Computed values

NbFe2B (Cmcm) by r2SCAN => volume of the unit cell 179.2 Å³, number of atoms in the cell 16, volume per atom 11.20 Å³
Ag2Y2Se3S (Cm, #8) by r2SCAN => volume of the unit cell 382.4 Å³, number of atoms in the cell 16
sulfuryl chloride (Fdd2, #43) by HSE06+D3(BJ) => volume of the unit cell 839.6 Å³, number of atoms in the cell 40
kesterite-type Cu2ZnGeSe4 by SCAN => volume of the unit cell (16 atoms) 345.3 Å³
NiMo4Ta5 (P4/mmm, #123) by EAM (force field) => volume of the unit cell 162.6 Å³, number of formula units Z 1, volume per atom 16.26 Å³
AlIn (P4/mmm) by r2SCAN => volume of the unit cell 42.39 Å³, number of formula units Z 1
Cs2HfCl2I4 (C2/m) by PBEsol => volume of the unit cell (Z = 2) 697.7 Å³
HfNb (P21/m) by PET-OMat-S (machine-learned potential) => volume of the unit cell 80.91 Å³, number of atoms in the cell 4
zinc silicon phosphide (R3m, #160) by PBEsol => volume of the unit cell (hexagonal axes) 227.0 Å³, number of atoms in the cell 12
CdPbS2 (P3m1, #156) by r2SCAN+rVV10 => volume of the unit cell (8 atoms) 200.5 Å³
AlGaIn3Sb5 (R3m, #160) by HSE06 => volume of the unit cell (hexagonal axes) 979.5 Å³, number of formula units Z 3
Al4GaAs5 (R3m, #160) by PET-OMAD-S+D3(BJ) (machine-learned potential) => volume of the unit cell (hexagonal axes) 666.2 Å³, number of formula units Z 3
Hf3SnSe8 (P-4, #81) by PET-MAD-S 1.6 (machine-learned potential) => volume of the unit cell (Z = 1) 397.1 Å³
In2KCP (P4mm, #99) by r2SCAN => volume of the unit cell (5 atoms) 127.9 Å³
Rh9Y2Sr (R-3m, #166) by r2SCAN => volume of the unit cell (hexagonal axes, 36 atoms) 626.8 Å³
TaScSr2O6 (Fm-3m, #225) by PBE => volume of the unit cell (40 atoms) 543.6 Å³
La2Ni2Sn (Immm) by r2SCAN => volume of the unit cell 222.6 Å³, number of atoms in the cell 10
Ba3Ag2Ga4 (C2/m) by r2SCAN => volume of the unit cell (Z = 2) 527.2 Å³, volume per atom 29.29 Å³
Ru3CrTa4N4 (I4mm, #107) by PET-OMat-S (machine-learned potential) => volume of the unit cell 287.6 Å³, number of formula units Z 2, volume per atom 11.98 Å³
NpAsSe (P2_1/m, #11) by r2SCAN => volume of the unit cell 142.0 Å³, number of formula units Z 2
scandium tantalate (Pnc2, #30) by HSE06 => volume of the unit cell 139.4 Å³, number of atoms in the cell 12
SnPbSTe (R3m, #160) by MACE-MPA-0 (machine-learned potential) => volume of the unit cell (hexagonal axes, 12 atoms) 367.0 Å³, volume per atom 30.58 Å³
CoS2 (Pa-3) by PET-OMat-S (machine-learned potential) => volume of the unit cell 167.6 Å³, number of atoms in the cell 12
B6N5As (R32, #155) by rev-vdW-DF2 => volume of the unit cell (hexagonal axes) 381.5 Å³, number of atoms in the cell 36, volume per atom 10.60 Å³